1. TaRhPtCu (I-4m2, No. 119): r2SCAN volume of the conventional unit cell 115.4 Å³, number of atoms in the cell 8
2. LaMgZn2 (Fm-3m, No. 225): r2SCAN volume of the conventional unit cell (16 atoms) 352.3 Å³
3. AlInO3 (P63/mmc, No. 194): PBEsol volume of the conventional unit cell (10 atoms) 109.1 Å³, volume per atom 10.91 Å³
4. AgCd2InSe4 (I-42m, No. 121): HSE06 volume of the conventional unit cell (16 atoms) 458.3 Å³
5. HfNbSb (I4/mmm, No. 139): r2SCAN volume of the conventional unit cell 250.6 Å³, number of formula units Z 4
6. NbCrCN (P3m1): MACE-MPA-0 (machine-learned potential) volume of the conventional unit cell (4 atoms) 39.10 Å³, volume per atom 9.774 Å³
7. delafossite AgAlO2 (R-3m): PBEsol+D3 volume of the conventional unit cell (hexagonal axes, Z = 3) 130.8 Å³, volume per atom 10.90 Å³
8. Cs2ThH2S4 (P-1, No. 2): PBEsol volume of the conventional unit cell (9 atoms) 248.2 Å³
9. Sr2Cd2Bi3 (C2/m, No. 12): r²SCAN+rVV10 volume of the conventional unit cell 913.6 Å³, number of formula units Z 4
10. Nb5V3S20 (Cm, No. 8): r²SCAN+rVV10 volume of the conventional unit cell (Z = 2) 1074 Å³
11. SrZn2Ge2 (I4/mmm, No. 139): r2SCAN volume of the conventional unit cell 202.7 Å³, number of atoms in the cell 10
12. Cs2Ca2Cl5Br (Cmmm, No. 65): PET-MAD-S 1.6+D3(BJ) (machine-learned potential) volume of the conventional unit cell 638.3 Å³, number of formula units Z 2
13. Hg5Se4Te (I-4m2, No. 119): r2SCAN volume of the conventional unit cell 616.5 Å³, number of formula units Z 2, volume per atom 30.82 Å³
14. MnFe2Sb3O12 (I41md, No. 109): r²SCAN+U volume of the conventional unit cell 794.2 Å³, number of atoms in the cell 72, volume per atom 11.03 Å³
15. Pb3CdS4 (Pmmm): GAM volume of the conventional unit cell (Z = 1) 216.6 Å³
16. C1b MnRhSb: HSE06 volume of the conventional unit cell 230.0 Å³, number of formula units Z 4, volume per atom 19.16 Å³